{"compound": "pyrochlore Y2Ti2O7", "space_group": "Fd-3m", "method": "vdW-DF2", "remark": "without LO-TO splitting", "highest-frequency Γ mode without LO–TO splitting [cm-1]": 730}
{"compound": "NbMo₄", "space_group": "R3̄m, rhombohedral", "system": "in the unit cell of VMo₄", "method": "r2SCAN", "remark": "without LO-TO splitting", "highest-frequency Γ mode without LO–TO splitting [cm-1]": 276}
{"compound": "In3Al2N2As3", "space_group": "R3m", "method": "MACE-MPA-0 (machine-learned potential)", "remark": "without LO-TO splitting", "highest-frequency Γ mode without LO–TO splitting [cm-1]": 663}
{"compound": "ZnRh₇", "space_group": "Fm3̄m, cubic", "method": "HSE06", "remark": "without LO-TO splitting", "highest-frequency Γ mode without LO–TO splitting [cm-1]": 258}